Calculated properties

Cd1 Hg1 Se2 (P3m1) by DFT-PBEsol => cell volume V (4 atoms) 114.6 Å³
Zr3Ni4Si2Ge2 (Cm) by DFT (r2SCAN) => volume of the conventional unit cell 320.4 Å³, number of atoms in the cell 22
Sb3 Sc4 Se1 (Pmm2) by DFT (r2SCAN) => unit cell volume 198.8 Å³, number of formula units Z 1, volume per atom 24.85 Å³
Co5 Ir1 Mo1 W1 (Amm2) by DFT-PBEsol => volume of the unit cell (16 atoms) 187.8 Å³
B1 potassium chloride by DFT-PBEsol => cell volume V (Z = 4) 244.0 Å³
In1 O3 Sb1 (Pnma) by DFT (r2SCAN) => volume of the unit cell (Z = 4) 269.5 Å³, volume per atom 13.48 Å³
Al2 In1 P3 (P3m1) by LAK => conventional cell volume (Z = 1) 135.8 Å³
Mo2 Nb3 Ru1 (P4/mmm) by TPSS => unit cell volume 99.03 Å³, number of atoms in the cell 6
Co2 Si2 Ti1 V1 (P2₁/m) by MACE-MPA-0 (machine-learned potential) => volume of the conventional unit cell 151.4 Å³, number of formula units Z 2
Au2 Ca2 Pb1 (P4/mbm) by DFT-PBEsol => unit-cell volume 242.8 Å³, number of formula units Z 2, volume per atom 24.28 Å³
barium orthotellurate (P2₁/c) by DFT (r2SCAN) => unit cell volume (40 atoms) 661.6 Å³
F1 Ga1 N1 (C2/m) by rVV10 => unit cell volume (Z = 4) 226.7 Å³
Be2 O8 Si3 (C2) by DFT (r2SCAN) => unit cell volume (52 atoms) 608.9 Å³
Mg2 Pd3 Zr3 (P6₃/mcm) by DFT (r2SCAN) => unit-cell volume (16 atoms) 301.0 Å³, volume per atom 18.81 Å³
GeSeS (P21/c) by HSE06+D3 => unit cell volume (Z = 4) 293.6 Å³
Co1 Cu3 Ir4 Sr8 (R3m) by DFT-PBEsol => cell volume V (hexagonal axes) 1433 Å³, number of formula units Z 3